DFT results

MnZnSi (P4/nmm) by hybrid DFT (HSE06) (remark: not the ground state; doubtful: the cell isn't fully relaxed) → volume of the conventional unit cell (Z = 2) 94.23 Å³, volume per atom 15.71 Å³
Tm<sub>3</sub>ErTb<sub>2</sub> (C2/c) by DFT (r2SCAN) → volume of the conventional unit cell 745.7 Å³, number of formula units Z 4
Ir<sub>2</sub>YSi<sub>2</sub> (I4/mmm) by DFT (r2SCAN) → volume of the conventional unit cell (10 atoms) 163.9 Å³
RhTi<sub>3</sub>N (P4/mmm) by DFT (r2SCAN) → volume of the conventional unit cell 65.80 Å³, number of formula units Z 1
Au<sub>5</sub>Ta (P4/mmm) by DFT-LDA → volume of the conventional unit cell 99.52 Å³, number of atoms in the cell 6, volume per atom 16.59 Å³
Ti<sub>2</sub>VS<sub>2</sub>Se<sub>4</sub> (C2/m) by PBE+D3(BJ) → volume of the conventional unit cell 342.7 Å³, number of formula units Z 2
Ta<sub>2</sub>TiC<sub>3</sub> (Immm) by DFT-LDA → volume of the conventional unit cell (12 atoms) 125.8 Å³
KO<sub>3</sub>Br (R3m) by DFT (r2SCAN) → volume of the conventional unit cell (hexagonal axes) 251.8 Å³, number of formula units Z 3, volume per atom 16.79 Å³